Simulation summary

Formula	Space group	Case	Functional	Result
InGa6P7	R3m	-2% biaxial strain in the (0001) plane	GFN1-xTB (tight binding)	average volume per atom 22 A^3/atom
Co$_{3}$La$_{3}$Sb	P2$_{1}$/m	-	DFT-r2SCAN	formation enthalpy -0.4 eV atom⁻¹
F$_{6}$PdZr	P$\bar{3}$1c	-	DFT-r2SCAN	computed VBM–CBM gap 2.5 eV
B$_{6}$CrNb$_{2}$	P6/mmm	-	MACE-MPA-0 (machine-learned potential)	bulk modulus K 269 GPa
AlGa$_{3}$Ni$_{3}$Pt	R3	-	DFT-r2SCAN	n(Ni 3d) per atom summed over filled states 8.9; barycentre of the filled part of the Ni 3d band referenced to the Fermi energy -1.89 eV; n(Pt 5d) per atom summed over filled states 9.0; barycentre of the filled part of the Pt 5d band referenced to the Fermi energy -4.17 eV; n(Ga 4s) per atom summed over filled states 1.1; barycentre of the filled part of the Ga 4s band referenced to the Fermi energy -7.21 eV
Fm-3m Co(100) on Fm-3m Pd(100)	-	-	r2SCAN+rVV10	ideal work of separation (W$_{sep}$) 4.32 J/m^2; shortest film–substrate distance 2.45 Å; interfacial contact potential -0.691 eV
EuHgSnS4	Ama2	neutral Sn-on-Hg antisite, 28-atom cell, from the pure elements	DFT-PBEsol	defect formation enthalpy ΔH$_{f}$ -0.2 eV
InMg$_{8}$	I4/mmm	-	DFT-r2SCAN	bulk modulus K 42 GPa